First-principles data

La<sub>6</sub>Co<sub>3</sub>Cu (space group P2<sub>1</sub>/m, no. 11) was studied in r²SCAN, where its calculated E<sub>gap</sub> equals 0.00 eV.